compound	symmetry	theory	remark	result
Ba3Ga2O5Cl2	I213	DFT (r2SCAN)	-	cell volume 977.8 Å³; number of atoms in the cell 48; volume per atom 20.37 Å³
Ni₃Se₄	Fd-3m, #227	DFT (r2SCAN)	-	cell volume (Z = 8) 984.5 Å³
C15 ZrZn₂	-	SevenNet-l3i5 (machine-learned potential)	-	cell volume 407.7 Å³; number of formula units Z 8
ScVO₃	R3c, #161	hybrid DFT (HSE06)	-	cell volume (hexagonal axes, 30 atoms) 323.8 Å³; volume per atom 10.79 Å³
YFeCu	Imma, #74	MACE-MPA-0 (machine-learned potential)	-	cell volume 199.6 Å³; number of atoms in the cell 12
K4Na4O2I3Cl	Amm2	DFT-PBEsol	doubtful: it relaxed to a cell whose proportions differ from the given one's by over 8%	cell volume (28 atoms) 821.6 Å³
Zr₄Ga₂Al₉Si	Pmmm, #47	DFT (r2SCAN)	-	cell volume (Z = 1) 272.6 Å³; volume per atom 17.04 Å³
PbSnO₂Se	P4/mmm, #123	DFT-PBE	-	cell volume 94.76 Å³; number of atoms in the cell 5; volume per atom 18.95 Å³
Nb4VMo3Cr16	P-43m	DFT (r2SCAN)	-	cell volume 316.7 Å³; number of formula units Z 1
B2 CoAl	-	DFT-PBEsol	-	cell volume 22.48 Å³; number of formula units Z 1; volume per atom 11.24 Å³
Co₃MnO₄	Cmmm, #65	r2SCAN+U	-	cell volume 159.5 Å³; number of formula units Z 2; volume per atom 9.970 Å³
Ca₃Ga₄Si₂	C2/m, #12	DFT-PBEsol	-	cell volume 384.2 Å³; number of formula units Z 2; volume per atom 21.35 Å³